First-principles data

| Formula | Space group | System | Method | Result |
|---|---|---|---|---|
| LiSbTeO6 | #163 | - | r²SCAN | elastic constant (C11) 243 GPa; elastic constant (C12) 114 GPa; elastic constant (C13) 9.6 GPa; elastic constant (C33) 71.5 GPa; elastic constant (C44) 12.7 GPa; elastic constant (C15) -10.7 GPa |
| wurtzite AlN | #186 | Ce incorporated on the Al sublattice | r2SCAN with HSE06 band edges | zero phonon line (hole capture at charge 0) 2.96 eV; relaxation energy (hole capture at charge 0) 0.56 eV; mean phonon energy (hole capture at charge 0) 85 meV; lower bound on the Huang Rhys factor (hole capture at charge 0) 6.7; classical barrier to nonradiative capture (hole capture at charge 0) 2.54 eV; emission peak if radiative (hole capture at charge 0) 2.39 eV |
| Al6Cu5Pd | #65 | - | r²SCAN | field gradient Vzz (Pd) 0.86 ×10²¹ V/m²; field gradient's asymmetry (Pd) 0.40; quadrupole coupling size (Pd) 13.7 MHz; highest NQR line (Pd) 4.00 MHz |
| CuPO4 | #9 | - | r2SCAN+rVV10 | electrons per atom (filled shells, Cu 3d) 9.0; band centre from the valence band top (filled shells, Cu 3d) -2.57 eV; electrons per atom (filled shells, P 3p) 1.0; band centre from the valence band top (filled shells, P 3p) -5.34 eV; electrons per atom (filled shells, O 2p) 4.9; band centre from the valence band top (filled shells, O 2p) -3.27 eV |
| MgCoNi | Imma | - | r²SCAN | absorption of a small sphere in water (400 to 700 nm) 19 μm²/μm³; absorption of a small sphere in water (700 to 1350 nm) 4.2 μm²/μm³ |
| TiCdCu2S4 | #121 | uniaxial strain ε = -0.5% along [100] | r²SCAN | lattice constant c 10.62 Å; density 4.301 g/cm³; mean distance to the nearest neighbour 2.324 Å; shortest distance from Ti to its first shell of neighbours 2.291 Å; longest distance from Ti to its first shell of neighbours 2.291 Å; mean transverse strain 0.213 % |
| Pt5Pd4Rh | #123 | - | r²SCAN | states at Fermi level with spin-orbit coupling 1.55 per eV per atom |
| Nb8TaTi2 | #12 | - | r²SCAN | plasma frequency 4.46 eV; rms Fermi velocity 3.12 ×10⁵ m/s; resistivity times mean free path 8.57 ×10⁻¹⁶ Ω m²; lowest plasma frequency 4.33 eV; highest plasma frequency 4.56 eV; resistivity times mean free path along best axis 8.40 ×10⁻¹⁶ Ω m² |